We ran r2SCAN+U on VMg₇Cu₁₆O₃₂ (space group Cm, No. 8) (remark: the magnetic order is undecided) and found that its magnetic moment is 3.00 μB/formula unit.